compound; space group; method; result
CaCo2GeP; I4mm; r2SCAN+rVV10; cell volume V (10 atoms) 146.6 Å³
ZrTcGe; P4/nmm; r²SCAN; "cell volume V 104.4 Å³; number of atoms in the cell 6"